{"formula": "tetragonal LaW2Si2C", "sg": "#123", "xc": "r2SCAN", "magnetic moment per formula unit [μB]": 0.00}